{"formula": "Pm-3m TmMg(100) on P-3m1 SrMg2As2(0001)", "xc": "r2SCAN+rVV10", "shortest nearest-neighbor distance across the interface [angstrom]": 2.98, "interface dipole (ID) [eV]": 0.47}
{"formula": "Pd3ZnIn2", "sg": "P4/mmm", "xc": "DFT-r2SCAN", "In 5p PDOS per atom integrated over occupied states": 2.2, "occupied In 5p band center relative to the Fermi level [eV]": -3.95}
{"formula": "FePdPt2O6", "sg": "Cmmm", "case": "at T = 600 K", "xc": "r2SCAN+U", "phonon frequency below which 50% of the heat is carried for a grain size of 100 nm [cm⁻¹]": 108, "phonon frequency below which 90% of the heat is carried for a grain size of 100 nm [cm⁻¹]": 342}
{"formula": "Y2ScNi2", "sg": "C2/m", "xc": "DFT-r2SCAN", "plasma frequency [eV]": 2.43, "vF,rms [×10⁵ m/s]": 2.52, "figure of merit ρ0λ [×10⁻¹⁶ Ω m²]": 22.0, "smallest intraband plasma frequency [eV]": 1.72, "largest principal value of ωp [eV]": 3.26, "ρλ along the most favorable axis [×10⁻¹⁶ Ω m²]": 12.9}